tetragonal Sr2TiPbO6 (No. 87) was studied in DFT-PBEsol, where its unit-cell volume (Z = 2) equals 263.5 Å³ and its volume per atom equals 13.17 Å³.

Within PET-MAD-S 1.6 (machine-learned potential), cubic ordered Ge2.5Si0.5N4 (No. 216) is found to have a unit cell volume of 536.6 Å³ and a number of atoms in the cell of 56.

rock-salt CsH was studied in DFT-PBEsol, where its unit-cell volume (Z = 4) equals 244.2 Å³.

In2Sn2Te3 (R-3m) was studied in r2SCAN+rVV10, where its unit cell volume (hexagonal axes, 21 atoms) equals 657.1 Å³ and its volume per atom equals 31.29 Å³.